Simulation summary

- rhombohedral InKCs2Cl6 (R-3): BLYP (remark: doubtful) direction-averaged hole mass mh (harmonic mean) 3.779 m_0
- cubic Zn2AgMn (Fm-3m): r2SCAN Mn 3d partial density of states at the Fermi level per eV per Mn atom 0.53, Ag 4d partial density of states at the Fermi level per eV per Ag atom 0.059, Zn 3d partial density of states at the Fermi level per eV per Zn atom 0.006
- monoclinic Al3GaCa3 (C2/m): r2SCAN zz component of the Ga electric-field-gradient tensor in its principal axis system 2.64 ×10²¹ V/m², gallium electric field gradient (EFG) asymmetry parameter 0.00, magnitude of CQ(Ga) 10.9 MHz, highest Ga NQR frequency 5.46 MHz
- orthorhombic Ga6PtRu5 (Immm): r2SCAN λ at the reflectance dip 670 nm, R at the reflectance dip 33 %
- trigonal AmCs2F6 (P-3m1): r2SCAN in-plane (ab) hole effective mass 32 m_0
- monoclinic Ca4PAsI2 (P2/m): r2SCAN atomic volume 30.4 Å³ per atom
- cubic AlGaCu (F-43m): r2SCAN (remark: metallic, and in good metals electrons carry most of the heat) electron thermal conductivity ke at room temperature (WF law) 150 W/(m K), Pugh ratio (K/G) 1.97, longitudinal speed of sound 5.57 km/s, transverse sound velocity 3.06 km/s, mean sound speed 3.42 km/s, Debye temperature TD 407 K, minimum lattice thermal conductivity 1.0 W/(m K)
- hexagonal Ti4AuN2S (P-6m2): r2SCAN interband ε2 at 0.5 eV 38, interband ε2 at 0.75 eV 65, interband ε2 at 1 eV 44, interband ε2 at 1.25 eV 35, interband ε2 at 1.5 eV 28, interband ε2 at 2 eV 20
- orthorhombic Zn3Rh2Sr3 (Pnma): r2SCAN mean Sr Bader volume 20.8 Å³, mean Rh Bader volume 28.8 Å³, mean Zn Bader volume 23.7 Å³
- Fe3Mn2 (I4/mmm): MN15-L total magnetic moment per atom 2.97 μ_B/atom
- monoclinic VUNaO5 (C2/c): r²SCAN+U zz component of the Na electric-field-gradient tensor in its principal axis system 1.41 ×10²¹ V/m², sodium electric field gradient (EFG) asymmetry parameter 0.51, magnitude of CQ(Na) 3.54 MHz, highest Na NQR frequency 1.85 MHz, zz component of the V electric-field-gradient tensor in its principal axis system -5.08 ×10²¹ V/m², vanadium electric field gradient (EFG) asymmetry parameter 0.11
- monoclinic In2Y2Se5S (Cm): r²SCAN0 calculated energy band gap 2.08 eV
- Ba3Sr2Si2N6 (C2/c): r2SCAN calculated direct band gap 1.75 eV
- sigma-phase AlNb2, at a temperature of 300 K: r2SCAN (remark: metallic, and in good metals electrons carry most of the heat; the lattice part leaves out scattering by electrons, so may be too high) a-axis lattice thermal conductivity of a single 100 nm grain 6.8 W/(m K), grain-interior phonon thermal conductivity parallel to b at 100 nm grain size 6.8 W/(m K), c-axis lattice thermal conductivity of a single 100 nm grain 12 W/(m K)
- (01-12) rhombohedral RhLaSr3O6 surface (R-3c), top layer a half-occupied layer of SrLa, then O, from the bulk band edges: r2SCAN (remark: The ionisation energy lies outside the usual range, so it may be wrong) surface ionization energy 1.55 eV
- tetragonal GaPd3Ca2Si4 (P-4m2): r2SCAN CIELAB lightness 75, a* (CIELAB colour) 5, CIE 1976 b* coordinate 6, C* value in CIELAB color space 8
- NiGaP (F-43m): BLYP N(E) within ~0.2 eV of EF 0.358 states/eV per atom, ⟨vF⟩ 6.208 10⁵ m/s
- hexagonal Mo2WSe2S4 (P-6m2): HSE06 calculated direct band gap 1.01 eV, calculated Eg (with SOC) 0.72 eV, calculated smallest same-k valence-to-conduction gap with SOC 0.72 eV
- β-Ta2N(10-10) deposited on rhombohedral Fe2O3(01-12): r²SCAN+rVV10 shortest nearest-neighbour distance across the interface 1.96 angstrom, interfacial dipole -0.34 eV
- (10-11) trigonal HfZnN2 surface (P3m1): r²SCAN+rVV10 surface formation energy 1.75 J m-2
- monoclinic RhTlCl6 (C2): r²SCAN+rVV10 zz component of the Tl electric-field-gradient tensor in its principal axis system 9.88 ×10²¹ V/m², thallium electric field gradient (EFG) asymmetry parameter 0.27, zz component of the Rh electric-field-gradient tensor in its principal axis system -0.66 ×10²¹ V/m², rhodium electric field gradient (EFG) asymmetry parameter 0.22
- BiTiTaO6 (P-31c), (0001) surface, ending in half a plane of Bi over 3 O: r2SCAN change in distance of the outermost Bi atoms from the slab midplane on relaxation -0.39 angstrom
- CrCo2Ge Heusler alloy: r2SCAN bare intraband plasma frequency ħω_p 3.32 eV, lowest plasmon energy 18.27 eV, solar absorptivity of the opaque material 50 %, daylight transmittance of a 10 nm film 18 %, mean imaginary part of the interband dielectric function from 800 to 2500 nm 18
- molybdenite (MoS2) (P6_3/mmc), substitutional In impurity at the Mo site: r²SCAN+rVV10 with HSE06 band edges (remark: further charges may be stable) zero-phonon energy for electron capture at a centre of charge 0 1.04 eV, E_rel (e⁻ capture at q = 0) 0.04 eV, emission maximum assuming radiative electron capture by a center of charge 0 1.00 eV, 300 K emission peak width (FWHM) for capture of a CBM electron by the 0 charge state 0.11 eV
- Ti4Ru3Ga (P4/mmm): r2SCAN ⟨q_Bader⟩(Ti) 1.36 e, ⟨q_Bader⟩(Ru) -1.48 e, ⟨q_Bader⟩(Ga) -1.00 e
- tetragonal Zn2Mg6La (P4/mmm): r2SCAN shear modulus μ 24.5 GPa, Young's modulus of elasticity 62.4 GPa, Poisson ratio 0.27, crystallographic density Dx 3.38 g/cm3, incompressibility K 45.9 GPa, universal anisotropy 3.0
- PbFCl-type NdOCl, at a temperature of 600 K: r2SCAN median group speed of heat-carrying modes in the direction of poorest heat conduction 1.7 km/s, median heat-carrier lifetime in the least thermally conductive direction 4.3 ps
- trigonal Be2LiNa3H8 (P-3m1): r2SCAN energy separation between the two highest valence bands 0.40 eV
- cubic NiSmO3 (Pm-3m), relaxed from P4/mmm: PBEsol (remark: doubtful: the cell's symmetry or starting geometry may have kept it from a lower structure) structural energy difference relative to the Pm-3m form 0.00 meV/atom
- cubic TaLuBa2O6 (Fm-3m): r2SCAN band center of the strongest IR absorption 538 1/cm, intensity of the strongest IR band 4050 km/mol, summed IR intensity ΣI_IR 11444 km/mol, ωLO,max 693 1/cm
- hexagonal RhFeO3 (P6_3/mmc): r²SCAN+U calculated direct band gap 0.74 eV
- C14H14Cu2I2N4 (P-1): r²SCAN+rVV10 zz component of the Cu electric-field-gradient tensor in its principal axis system -5.73 ×10²¹ V/m², copper electric field gradient (EFG) asymmetry parameter 0.22, magnitude of CQ(Cu) 30.5 MHz, highest Cu NQR frequency 15.4 MHz, zz component of the I electric-field-gradient tensor in its principal axis system -15.9 ×10²¹ V/m², iodine electric field gradient (EFG) asymmetry parameter 0.21